Computed values

KPu2Br5 (Immm)
functional: r²SCAN+rVV10
m<sub>e</sub>* along a: 0.99 m_e

RhPt (No. 12)
functional: r2SCAN meta-GGA
V<sub>zz</sub> at the Rh nucleus: -1.72 ×10²¹ V/m²
EFG asymmetry parameter η at the Rh site: 0.60

BaAu<sub>2</sub>Ga<sub>3</sub> (No. 12)
functional: r2SCAN meta-GGA
density of states at the Fermi level with spin-orbit coupling: 0.42 per eV per atom

Rb4Mg3H10 (Cmce), interstitial Li, in equilibrium with the phases into which the crystal would decompose
functional: r²SCAN with HSE06 band edges
remark: further charges may be stable
energy of defect formation with the Fermi level at the gap centre: 0.50 eV

Rb<sub>2</sub>Zr<sub>3</sub>OF<sub>12</sub> (No. 166)
functional: HSE06 hybrid DFT
clamped-ion dielectric permittivity ε(∞): 2.42
refr. index: 1.55
birefringence magnitude: 0.026
reflectance in the transparent region below the gap: 0.047
α<sub>el</sub>: 19.7 Å³ per formula unit

cubic GaP(110) grown on cubic SiGe(110), coincidence cell 2
functional: HSE06 hybrid DFT
remark: this method missed its lab check
valence band offset (GaP relative to SiGe): -0.83 eV
conduction band offset (GaP relative to SiGe): 0.36 eV

VCrN (No. 157), 1 + 1 superlattice
functional: DFT (PBEsol)
computed E<sub>g</sub>: 0.00 eV

CrTiAsO<sub>6</sub> (No. 163)
functional: HSE06 hybrid DFT
maximum absolute local magnetic moment on Cr (atomic-sphere integration): 2.52 μB

Rb<sub>4</sub>IrF<sub>10</sub> (No. 87)
functional: r2SCAN meta-GGA
average Bader charge of Rb: 0.92 e
average Bader charge of Ir: 2.57 e
average Bader charge of F: -0.62 e

Sc<sub>2</sub>CuAg (No. 123)
functional: WC
remark: doubtful: it includes the strain energy of another functional's geometry
alloy formation enthalpy from the Pm-3m parent compounds ScAg and ScCu: 26.52 meV per atom

In<sub>5</sub>As<sub>3</sub>S<sub>3</sub> (No. 25), free holes
functional: HSE06+SOC
thermopower at room temperature for a doping level of 1e+18 cm⁻³: 434 μV K⁻¹
thermopower at room temperature for a doping level of 1e+19 cm⁻³: 236 μV K⁻¹
thermopower at room temperature for a doping level of 1e+20 cm⁻³: 65 μV K⁻¹

HfTa<sub>3</sub>N<sub>6</sub> (No. 11)
functional: PBEsol+DMFT at 600 K
relative DMFT spectral weight of the magnetic ions at the poorer gap edge (taken as 0 for no gap or a gap set by a wide band): 0.00 %